Computed values

formula & space group & case & method & remark & result \\
\hline
alpha-quartz GeO2 & P3121 & F on O's site next to a vacancy of O & hybrid DFT (HSE06) & F_O–v_O(+3) may not be converged; shallow levels aren't counted & upper limit of the stable charge-state range 3 e \\
orthorhombic HfO$_2$ & Pca2$_1$ & Si$_{Hf}$ & hybrid DFT (HSE06) & shallow levels aren't counted & upper limit of the stable charge-state range 1 e; lower limit of the stable charge-state range -2 e \\
monoclinic Ga$_2$O$_3$ & - & Mg$_{Ga}$-Va$_{O}$ & hybrid DFT (HSE06) & shallow levels aren't counted & upper limit of the stable charge-state range 1 e; lower limit of the stable charge-state range -1 e \\
4H-SiC & P63mc & interstitial H next to interstitial H & hybrid DFT (HSE06) & shallow levels aren't counted & upper limit of the stable charge-state range 2 e; lower limit of the stable charge-state range -2 e \\
tungstenite (WS$_2$) & P6$_3$/mmc & Re$_{W}$-H$_{i}$ & hybrid DFT (HSE06) & shallow levels aren't counted & upper limit of the stable charge-state range 2 e; lower limit of the stable charge-state range 0 e \\
HfZrO$_4$ & Pc & Sr$_{Hf}$-H$_{i}$, atomically ordered alloy & hybrid DFT (HSE06) & the host may rearrange around Sr_Hf–H_i(+2); shallow levels aren't counted & upper limit of the stable charge-state range 2 e \\
diamond-cubic Ge & Fd-3m & N on Ge's site next to Si on Ge's site & hybrid DFT (HSE06) & shallow levels aren't counted & upper limit of the stable charge-state range 1 e; lower limit of the stable charge-state range -1 e \\
beta-Si$_3$N$_4$ & P6$_3$/m & C$_{Si}$-Va$_{Si}$ & hybrid DFT (HSE06) & C_Si–v_Si(+2) can rearrange into a lower defect; the host may rearrange around C_Si–v_Si(+2); C_Si–v_Si can rearrange into a lower defect; shallow levels aren't counted & upper limit of the stable charge-state range 2 e \\
α-quartz SiO$_2$ & P3$_2$21 & Al$_{Si}$-Cu$_{i}$ & hybrid DFT (HSE06) & shallow levels aren't counted & upper limit of the stable charge-state range 1 e \\
monoclinic InGaZnO$_4$ & P2/m & N$_{O}$-Va$_{O}$, atomically ordered alloy & hybrid DFT (HSE06) & the host may rearrange around N_O–v_O(+7); N_O–v_O(+7) may not be converged; shallow levels aren't counted & upper limit of the stable charge-state range 7 e \\
ZnO & - & Ga$_{Zn}$-N$_{O}$ & hybrid DFT (HSE06) & shallow levels aren't counted & upper limit of the stable charge-state range 1 e; lower limit of the stable charge-state range 0 e \\
wurtzite GaN & P63mc & P on N's site next to a vacancy of Ga & hybrid DFT (HSE06) & P_N–v_Ga(0) can rearrange into a lower defect; P_N–v_Ga can rearrange into a lower defect; shallow levels aren't counted & upper limit of the stable charge-state range 0 e \\
zircon-type HfSiO$_4$ & - & Al$_{Si}$-N$_{O}$ & hybrid DFT (HSE06) & Al_Si–N_O(+6) has rearranged away from the named sites; Al_Si–N_O(+6) may not be converged; shallow levels aren't counted & upper limit of the stable charge-state range 6 e \\
bixbyite Sc$_2$O$_3$ & - & Mg$_{Sc}$-Si$_{Sc}$ & hybrid DFT (HSE06) & shallow levels aren't counted & upper limit of the stable charge-state range 2 e; lower limit of the stable charge-state range -2 e \\
CdTe & - & Cl$_{Te}$-In$_{Cd}$ & hybrid DFT (HSE06) & shallow levels aren't counted & upper limit of the stable charge-state range 2 e; lower limit of the stable charge-state range 0 e \\
fluorite CaF$_2$ & - & Na$_{Ca}$-Va$_{Ca}$ & hybrid DFT (HSE06) & the host may rearrange around Na_Ca–v_Ca(0); shallow levels aren't counted & upper limit of the stable charge-state range 0 e \\
C & Fd-3m & S on C's site next to S on C's site & hybrid DFT (HSE06) & S_C–S_C(+3) may not be converged; shallow levels aren't counted & upper limit of the stable charge-state range 3 e \\
AlN & - & Li$_{Al}$-Si$_{Al}$ & hybrid DFT (HSE06) & shallow levels aren't counted & upper limit of the stable charge-state range 1 e; lower limit of the stable charge-state range -1 e \\